Sc₈CuGa₂ (space group C2/m) by DFT-r2SCAN → maximum spin moment within an atomic sphere 0.21 μB
Tl₃Y₂NpTe₆ (space group C2/m) by r²SCAN+rVV10 → maximum spin moment within an atomic sphere 3.82 μB
Ti₃AuZn₂ (space group P4/mmm) by DFT-r2SCAN → maximum spin moment within an atomic sphere 0.79 μB
TiCrAlC (space group P63mc) by DFT-r2SCAN → maximum spin moment within an atomic sphere 1.30 μB, energy of the most stable non-altermagnetic spin configuration with respect to the most stable altermagnetic one -27 meV per magnetic atom
Ca₃MnO₄ (space group Cmmm) by r²SCAN+U → maximum spin moment within an atomic sphere 4.36 μB
Co₂FeF₈ (space group Fmm2) by r²SCAN+U → maximum spin moment within an atomic sphere 4.02 μB
CmNiPb (space group Pnma) by DFT-r2SCAN → maximum spin moment within an atomic sphere 6.85 μB, energy of the most stable non-altermagnetic spin configuration with respect to the most stable altermagnetic one -8.9 meV per magnetic atom
ScFe₃B₄ (space group Cmcm) by DFT-r2SCAN → maximum spin moment within an atomic sphere 1.34 μB, mean spin-splitting energy over the uppermost 1 eV of the occupied bands 0.035 eV, mean spin-splitting energy over the first 1 eV of the unoccupied bands 0.037 eV, maximum spin polarisation of the current 13 %, energy of the most stable non-altermagnetic spin configuration with respect to the most stable altermagnetic one 0.0 meV per magnetic atom
CsLiNpTe₃ (space group Cmcm) by r²SCAN+rVV10 → maximum spin moment within an atomic sphere 3.31 μB
Ca₂CrAsO₆ (space group P2₁/m) by r²SCAN+U → maximum spin moment within an atomic sphere 2.33 μB, mean spin-splitting energy over the uppermost 1 eV of the occupied bands 0.010 eV, mean spin-splitting energy over the first 1 eV of the unoccupied bands 0.017 eV, energy of the most stable non-altermagnetic spin configuration with respect to the most stable altermagnetic one 2.1 meV per magnetic atom
TiCrPd₁₄ (space group P4/mmm) by DFT-r2SCAN → maximum spin moment within an atomic sphere 3.26 μB
FePd₅Te (space group P4/mmm) by DFT-r2SCAN → maximum spin moment within an atomic sphere 3.63 μB
NiCrTe₄ (space group P2/m) by r²SCAN+rVV10 → maximum spin moment within an atomic sphere 2.98 μB
CuFe₂Cl₈ (space group C2/m) by r²SCAN+U+rVV10 → maximum spin moment within an atomic sphere 3.84 μB
La₄TiSn₈ (space group Pmm2) by DFT-r2SCAN → maximum spin moment within an atomic sphere 0.90 μB
CuFeRh₄Se₈ (space group F4̄3m) by DFT-r2SCAN → maximum spin moment within an atomic sphere 3.36 μB